Simulation summary

MACE-MPA-0 (machine-learned potential) predicts that monoclinic Al2B3Sb5 (space group C2, #5) has a volume of the conventional unit cell of 448.2 Å³ and a number of atoms in the cell of 20.
r²SCAN gives orthorhombic AuCaGa (space group Pnma, #62) a volume of the unit cell of 254.9 Å³ and a number of atoms in the cell of 12.
MACE-MPA-0 (machine-learned potential) gives MgGeO3 (space group I4/mcm) a cell volume V of 197.0 Å³ and a number of formula units Z of 4.
r²SCAN+rVV10 gives orthorhombic Cu2GeTe3 (copper germanium telluride) (space group Imm2, #44) a unit cell volume (Z = 2) of 316.4 Å³.